Computed values

- GaS in R-3m, Ti substituting for Ga, 1 in 14: rVV10 total magnetization of the cell 1 μB, maximum local spin moment 0.711 μB
- SnCdO3 in R32, Cd-site Ag, 1-in-6 replacement: DFT-LDA total magnetization of the cell 1.04 μB, maximum local spin moment 0.360 μB
- Hg7STe6 in I-4m2, Hg-site Au (site 4 of 4), 1-in-14 replacement: DFT-LDA (remark: doubtful) total magnetization of the cell 0.001 μB, maximum local spin moment 0.000 μB
- α-AgGaO2 in R-3m, Fe substituting for Ga, 1 in 13: DFT (PBEsol) total magnetization of the cell 5 μB, maximum local spin moment 3.882 μB